PtRu8 in I4/mmm by r2SCAN (remark: doubtful: two programs disagree under PBEsol) -> optical constant k at λ = 589 nm 6.109, optical constant k at λ = 193 nm 2.393